Task: estimate the r2SCAN+U result for monoclinic Ni5O8 [C2/m].
Answer: magnetic moment 0.0 μ_B/atom

Task: estimate the DFT-r2SCAN result for monoclinic RuCa2Si2 [C2/m].
Answer: magnetic moment 0.0 μ_B/atom

Task: estimate the DFT-r2SCAN result for Mn2FeIr9 [P4/mmm].
Answer: magnetic moment 0.0 μ_B/atom

Task: estimate the r2SCAN+U result for orthorhombic MoW2Fe2O12 [Pbcn].
Answer: magnetic moment 0.0 μ_B/atom